DFT results

Task: estimate the r2SCAN+D3 result for wurtzite CdSe (space group P63mc, hexagonal).
Answer: formation energy per atom -0.74 eV/atom
Experimentally, it has a formation enthalpy of -136.4 kJ/mol.

Task: estimate the r2SCAN meta-GGA result for trigonal Hf3TiSn2C2 (space group P3m1, trigonal).
Answer: formation energy per atom -0.81 eV/atom

Q: What does GGA-PBEsol give for A15 V3Sn?
A: The formation energy per atom is -0.11 eV/atom.
Experiment gives V3Sn (Pm-3n) a formation enthalpy of -66.9 kJ/mol (cubic, 298 K).

Task: estimate the HSE06 hybrid DFT result for monoclinic Mg2Si2Sb3P (space group C2, monoclinic).
Answer: formation energy per atom -0.19 eV/atom

Task: estimate the r2SCAN meta-GGA result for Ta5W (space group C2/m).
Answer: formation energy per atom -0.04 eV/atom

Q: What does r2SCAN meta-GGA give for K2InBr4Cl (space group I4mm)?
A: The formation energy per atom is -1.63 eV/atom.

Task: estimate the r2SCAN+U+rVV10 result for triclinic RbCo2PdBr8 (space group P-1, triclinic).
Answer: formation energy per atom -0.73 eV/atom

Q: What does r2SCAN meta-GGA give for FeNi2 (space group Immm)?
A: The formation energy per atom is -0.09 eV/atom.

Q: What does r2SCAN meta-GGA give for monoclinic Hg2Mg3ZnS6 (space group Cm, monoclinic)?
A: The formation energy per atom is -1.06 eV/atom.

Task: estimate the optB86b-vdW result for orthorhombic LiBiO2 (space group Fdd2, orthorhombic).
Answer: formation energy per atom -1.50 eV/atom

Task: estimate the r2SCAN meta-GGA result for monoclinic AuGeTe4 (space group C2/m, monoclinic).
Answer: formation energy per atom 0.01 eV/atom

Task: estimate the HSE06 hybrid DFT result for tetragonal Cu2GaAlS4 (space group I-4, tetragonal).
Answer: formation energy per atom -0.86 eV/atom

Q: What does GGA-PBEsol give for tetragonal Y2PtN2 (space group I4/mmm, tetragonal)?
A: The formation energy per atom is -1.54 eV/atom.

Q: What does r2SCAN meta-GGA give for hexagonal LaIrZn (space group P-62m, hexagonal)?
A: The formation energy per atom is -0.68 eV/atom.

Task: estimate the r2SCAN+rVV10 result for MgSc2TaS6 (space group I-4m2) (no spin).
Answer: formation energy per atom -1.75 eV/atom

Q: What does r2SCAN meta-GGA give for Sc4LiAg3 (space group P4/mmm)?
A: The formation energy per atom is -0.17 eV/atom.

Task: estimate the r2SCAN meta-GGA result for Na3Eu2(BO3)3 (space group Amm2).
Answer: formation energy per atom -2.67 eV/atom

Task: estimate the DFT-LDA result for hexagonal TiTa3N4 (space group P-6m2, hexagonal).
Answer: formation energy per atom -1.51 eV/atom

Task: estimate the r2SCAN+rVV10 result for Ag2In2Se3S (space group C2).
Answer: formation energy per atom -0.51 eV/atom

Task: estimate the r2SCAN meta-GGA result for CaNi3Al2 (space group P6/mmm).
Answer: formation energy per atom -0.47 eV/atom

Task: estimate the r2SCAN meta-GGA result for V5WSi2 (space group P-4m2).
Answer: formation energy per atom -0.48 eV/atom

Q: What does r2SCAN+rVV10 give for 1T-RhTe2 (space group P-3m1, trigonal)?
A: The formation energy per atom is -0.44 eV/atom.

Q: What does r2SCAN meta-GGA give for monoclinic LaFeN3 (space group P21/m, monoclinic)?
A: The formation energy per atom is -0.62 eV/atom.

Q: What does r2SCAN meta-GGA give for Hf2GeSiAs2 (space group P-4m2)?
A: The formation energy per atom is -0.73 eV/atom.